Calculated properties

[HSE06] cubic indium(III) oxide, vacancy–silicon complex (Va_In–Si_In): binding energy (positive if they attract) (Si_In(+1) + v_In(-3) → Si_In–v_In(-2)) = 1.71 eV
[HSE06] hexagonal lanthana (space group P3̄m1), hafnium–aluminum complex (Hf_La–Al_La): binding energy (positive if they attract) (Al_La(0) + Hf_La(+1) → Al_La–Hf_La(+1)) = 0.34 eV
[HSE06] monoclinic gallium(III) oxide, vacancy–nitrogen complex (Va_Ga–N_O) (remark: N_O–v_Ga can rearrange into a lower defect; v_Ga(+1) can rearrange into a lower defect; the host may rearrange around v_Ga(+1); v_Ga can rearrange into a lower defect): binding energy (positive if they attract) (N_O(+3) + v_Ga(+1) → N_O–v_Ga(+4)) = 6.85 eV, binding energy (positive if they attract) (N_O(+2) + v_Ga(+1) → N_O–v_Ga(+3)) = 5.99 eV
[r2SCAN] alpha-quartz silica, oxygen divacancy (Va_O–Va_O): binding energy (positive if they attract) (v_O(0) + v_O(0) → v_O–v_O(0)) = 0.18 eV, binding energy (positive if they attract) (v_O(-1) + v_O(0) → v_O–v_O(-1)) = 0.61 eV
[r2SCAN] rutile TiO2 (space group P42/mnm), vacancy of O next to a vacancy of O (remark: sensitive to the host's soft mode; v_O–v_O(+4) may not be converged): binding energy (positive if they attract) (v_O(+2) + v_O(+2) → v_O–v_O(+4)) = 0.07 eV
[HSE06] IGZO (InGaZnO₄) (space group P2/m), vacancy–gallium complex (Va_In–Ga_Zn), chemically ordered alloy (remark: the host may rearrange around Ga_Zn–v_In(+1); Ga_Zn–v_In can rearrange into a lower defect; the host may rearrange around v_In(0)): binding energy (positive if they attract) (Ga_Zn(+1) + v_In(0) → Ga_Zn–v_In(+1)) = 0.01 eV
[HSE06] boron nitride (BN) (space group F4̄3m), sulfur–magnesium complex (S_N–Mg_B): binding energy (positive if they attract) (Mg_B(0) + S_N(+1) → Mg_B–S_N(+1)) = -0.22 eV, binding energy (positive if they attract) (Mg_B(-1) + S_N(+1) → Mg_B–S_N(0)) = 0.11 eV
[HSE06] hexagonal gallium nitride, tin–fluorine complex (Sn_Ga–F_N): binding energy (positive if they attract) (Fermi level at the valence band's top) = -1.39 eV, binding energy (positive if they attract) (Fermi level at mid-gap) = -0.68 eV, binding energy (positive if they attract) (Fermi level at the conduction band's bottom) = 1.49 eV, binding energy (positive if they attract) (between neutral defects) = 1.49 eV
[r2SCAN] α-Al2O3 (space group R-3c), Ge on Al's site next to interstitial O: binding energy (positive if they attract) (Ge_Al(+1) + O_i(+1) → Ge_Al–O_i(+2)) = -0.35 eV, binding energy (positive if they attract) (Ge_Al(+1) + O_i(0) → Ge_Al–O_i(+1)) = -0.14 eV, binding energy (positive if they attract) (Ge_Al(+1) + O_i(-2) → Ge_Al–O_i(-1)) = 0.97 eV, binding energy (positive if they attract) (Ge_Al(-1) + O_i(-2) → Ge_Al–O_i(-3)) = 0.08 eV
[PBE0] disilicon dinitride oxide (Si₂N₂O) (space group Cmc2₁), fluorine–aluminum complex (F_O–Al_Si): binding energy (positive if they attract) (Al_Si(-1) + F_O(+1) → Al_Si–F_O(0)) = 1.57 eV, binding energy (positive if they attract) (Al_Si(-1) + F_O(-1) → Al_Si–F_O(-2)) = -0.43 eV
[HSE06] monoclinic ZrO2 (space group P21/c), Ti on Zr's site next to interstitial O (remark: the host may rearrange around Ti_Zr–O_i(-3)): binding energy (positive if they attract) (Fermi level at the conduction band's bottom) = -0.11 eV
[HSE06] 4H-silicon carbide, hydrogen–carbon complex (Hᵢ–Cᵢ): binding energy (positive if they attract) (Fermi level at the valence band's top) = 0.09 eV, binding energy (positive if they attract) (Fermi level at mid-gap) = 2.86 eV, binding energy (positive if they attract) (Fermi level at the conduction band's bottom) = 1.20 eV, binding energy (positive if they attract) (between neutral defects) = 3.62 eV